Task: estimate the DFT-r2SCAN result for In3GaSc2N6 (Cm).
Answer: unit cell volume (Z = 2) 348.4 Å³ and volume per atom 14.51 Å³